Calculated properties

r2SCAN + spin-orbit coupling predicts that monoclinic Fe₅Sn (C2/m) has a m_orb(Sn) for M ∥ b of 0.003 μ_B.
r2SCAN + spin-orbit coupling gives trigonal SrCaVF₆ (P3̄1c) a mL(V) with spins along the c direction of -0.026 μ_B and a V orbital magnetic moment (spin quantization axis along [1 1̄ 0]) of -0.025 μ_B.
r2SCAN + spin-orbit coupling predicts that cubic WFe₄Pd (F4̄3m) has a W orbital moment for magnetization along the a axis of -0.044 μ_B, a Fe orbital moment for magnetization along the a axis of 0.059 μ_B and a Pd orbital moment for magnetization along the a axis of 0.002 μ_B.
r2SCAN + spin-orbit coupling predicts that orthorhombic cobalt disulfide (Pnnm) has a m_orb(Co) for M ∥ b of 0.035 μ_B.